Simulation summary

Task: estimate the HSE06 result for magnesium substituting for lanthanum in LaOSbZn (space group P4/nmm).
Answer: (−1/0) CTL above the VBM 0.01 eV and (−1/0) CTL below the CBM 0.57 eV

Q: What does PET-OMAD-S (machine-learned potential) give for NbPt$_4$Ta$_3$ (space group Fmm2)?
A: The Hill shear modulus is 108.2 GPa, the aggregate Young's modulus Y (VRH) is 283.1 GPa, the maximum zone-centre vibrational frequency of the computational cell is 230.9 1/cm, the alloy formation enthalpy from the Pmma parent compounds NbPt and TaPt is -1.265 meV atom⁻¹, the polycrystalline Poisson's ratio ν (Hill average) is 0.308 and the isotropic aggregate V$_P$ is 4.599 km s⁻¹.

Task: estimate the SevenNet-l3i5 (machine-learned potential) result for Ag$_2$YZn$_2$ (space group I4/mmm).
Answer: lowest q = 0 optical phonon frequency ν$_{opt}$ (minus sign if imaginary) 80.14 1/cm

Q: What does r2SCAN+U give for Ni3VO4(AsO4) (space group C2/m)?
A: The highest phonon frequency ω$_{max}$ is 919 1/cm, the frequency of the highest longitudinal optical (LO) mode at the Γ point is 919 1/cm, the centroid of the phonon DOS is 397 1/cm, the Debye temperature θ$_D$ from the average phonon frequency is 762 K, the largest frequency gap in the phonon band structure is 132 1/cm and the ZPE is 73.9 meV atom⁻¹.

Q: What does HSE06 give for AsCuSe$_4$ (space group I4$_1$md) (remark: doubtful: it includes the strain energy of another functional's geometry)?
A: The E$_{form}$ is 0.3 eV/atom.

Q: What does LDA give for BiIrTi$_6$ (space group Pm$\bar{3}$)?
A: The density of states within about 0.2 eV of the Fermi energy is 1.148 states/eV per atom.

Task: estimate the HSE06 result for InO (space group I4/mmm).
Answer: computed minimum vertical gap between the valence and conduction bands 1.72 eV

Task: estimate the r2SCAN result for AlNi$_6$W (space group P4/mmm).
Answer: density of electronic states at ε$_F$ 0.78 per eV per atom

Q: What does r2SCAN give for the (11-20) surface of PdNiF6 (space group R-3) (9.8 Å film)?
A: The surface energy γ is 0.8 J/m^2.

Q: What does r2SCAN give for Ir3Ga7 (space group Im-3m)?
A: The density of electronic states at ε$_F$ is 0.32 per eV per atom.

Task: estimate the r2SCAN+rVV10 result for BaLi$_2$Se$_4$Sn (space group I$\bar{4}$2m).
Answer: magnitude of e²qQ/h at the Ba site 6.44 MHz, highest NQR transition frequency for Ba 3.22 MHz, tin electric field gradient (V$_{zz}$) -0.28 ×10²¹ V/m², tin electric field gradient (EFG) asymmetry parameter 0.00, selenium electric field gradient (V$_{zz}$) 30.3 ×10²¹ V/m² and selenium electric field gradient (EFG) asymmetry parameter 0.03

Task: estimate the LDA result for tetrataenite (FeNi).
Answer: magnetic moment per atom 1.6 μ_B/atom
In the lab, Fe0.5Ni0.5 (alloy, Fm-3m) shows a saturation moment per atom of 1.56 μB (single crystal, 300 K, disordered, volume magnetization).